formula; theory; remark; result
R-3c Cr2O3(01-12) on P3121 AlPO4(10-10), fit 2; r2SCAN+rVV10 with HSE06 band edges; -; "valence offset (film less substrate) 4.15 eV; conduction offset (film less substrate) 0.856 eV"
InSbS3(001)/Ta2O5(100); r2SCAN+rVV10 with HSE06 band edges; -; "valence offset (film less substrate) 1.96 eV; conduction offset (film less substrate) -0.58 eV"
ZnGa2O4(100)/ZnRh2O4(100); r2SCAN+rVV10 with HSE06 band edges; -; "valence offset (film less substrate) -1.95 eV; conduction offset (film less substrate) -0.466 eV"
Bi2O2Se(103)/cubic CdS(110); r2SCAN+rVV10 with HSE06 band edges; -; valence offset (film less substrate) 0.696 eV
P4/nmm BaHBr(001) on R-3m YOF(0001); r2SCAN+rVV10 with HSE06 band edges; -; "valence offset (film less substrate) 1.71 eV; conduction offset (film less substrate) -0.87 eV"
AlN(11-20)/MgSiN2(010); r2SCAN+rVV10 with HSE06 band edges; -; "valence offset (film less substrate) 0.164 eV; conduction offset (film less substrate) 0.220 eV"
AlGaAs2(100) [zincblende (110)]/InGaAs2(112) [zincblende (110)], fit 3; r2SCAN+rVV10 with HSE06 band edges; not checked against measurements; "valence offset (film less substrate) -0.42 eV; conduction offset (film less substrate) 0.77 eV"
Bi2TeO6(010)/Lu2WO6(100); r2SCAN+rVV10 with HSE06 band edges; -; "valence offset (film less substrate) 1.20 eV; conduction offset (film less substrate) -0.58 eV"
rhombohedral MoS2(0001)/rhombohedral Al2O3(0001); r2SCAN+rVV10 with HSE06 band edges; -; "valence offset (film less substrate) 1.40 eV; conduction offset (film less substrate) -5.38 eV"
R-3m CdCN2(01-12) on Pm-3m SrMnO3(100); r2SCAN+rVV10 with HSE06 band edges; -; "valence offset (film less substrate) 0.549 eV; conduction offset (film less substrate) 2.20 eV"
CaMg2Sb2(0001)/Th2N2Te(103); r2SCAN+rVV10 with HSE06 band edges; -; "valence offset (film less substrate) 0.88 eV; conduction offset (film less substrate) 0.00 eV"
ZnSiAs2(110)/cubic ZnS(110); r2SCAN+rVV10 with dielectric-dependent hybrid r2SCAN band edges; not checked against measurements; "valence offset (film less substrate) 1.84 eV; conduction offset (film less substrate) -0.35 eV"
Rb2O(111)/hexagonal MoTe2(0001), fit 2; r2SCAN+rVV10 with HSE06 band edges; -; "valence offset (film less substrate) 0.270 eV; conduction offset (film less substrate) 1.81 eV"
tetragonal ZrO2(100)/BiGaO3(001); r2SCAN+rVV10 with HSE06 band edges; -; "valence offset (film less substrate) -0.465 eV; conduction offset (film less substrate) 2.29 eV"
Ba3P4(010)/SmSI(0001); r2SCAN+rVV10 with HSE06 band edges; 4f levels left out; "valence offset (film less substrate) 2.35 eV; conduction offset (film less substrate) 0.25 eV"
MgGeP2(110)/CdSiAs2(110); r2SCAN+rVV10 with HSE06 band edges; not checked against measurements; "valence offset (film less substrate) -0.67 eV; conduction offset (film less substrate) -0.04 eV"
rhombohedral Al2O3(0001)/SrCaSi(001); r2SCAN+rVV10 with HSE06 band edges; -; "valence offset (film less substrate) -5.96 eV; conduction offset (film less substrate) 1.40 eV"
I-42d ZnSiAs2(110) on F-43m LiZnP(110), fit 2; r2SCAN+rVV10 with HSE06 band edges; -; "valence offset (film less substrate) 0.0489 eV; conduction offset (film less substrate) -0.109 eV"
tetragonal ZrO2(001)/MgGeO3(110); r2SCAN+rVV10 with HSE06 band edges; -; "valence offset (film less substrate) -0.56 eV; conduction offset (film less substrate) 0.55 eV"
I4mm BaSrTi2O6(100) [perovskite (110)] on Fd-3m Si(110), fit 2; r2SCAN+rVV10 with HSE06 band edges; -; "valence offset (film less substrate) -2.80 eV; conduction offset (film less substrate) -0.613 eV"
Pna21 BiInO3(010) on Pnma LaYO3(100); r2SCAN+rVV10 with HSE06 band edges; -; valence offset (film less substrate) 0.56 eV
KAuO2(010)/monoclinic Ga2O3(100); r2SCAN+rVV10 with HSE06 band edges; -; "valence offset (film less substrate) 3.19 eV; conduction offset (film less substrate) 1.92 eV"
MgO(100)/Pb2O3(10-1); r2SCAN+rVV10 with HSE06 band edges; -; "valence offset (film less substrate) 0.199 eV; conduction offset (film less substrate) 4.90 eV"
P21/c La2Si2O7(011) on I41/a CaZnF4(001); r2SCAN+rVV10 with HSE06 band edges; -; "valence offset (film less substrate) 2.36 eV; conduction offset (film less substrate) 1.48 eV"